VASP (HSE06 on PBE+U geometries) gives Cd in 1000 nm of Ga14In22N36, doped to 1e17 cm⁻³ a power conversion efficiency of 13.8 %.